First-principles data

compound  space group  theory  remark  result
cubic FePt  Pm$\bar{3}$m, no. 221  GGA-PBEsol  not the ground state  volume of the conventional unit cell (Z = 1) 27.52 Å³; volume per atom 13.76 Å³
monoclinic CoPtAl$_2$  P2$_1$, no. 4  PET-OMat-S (machine-learned potential)  -  volume of the conventional unit cell 108.5 Å³; number of formula units Z 2
orthorhombic ZnGaON  Pca2$_1$, no. 29  r²SCAN  -  volume of the conventional unit cell (16 atoms) 185.6 Å³; volume per atom 11.60 Å³
trigonal MgCd$_3$STe$_3$  P3m1, no. 156  r²SCAN  -  volume of the conventional unit cell 256.3 Å³; number of formula units Z 1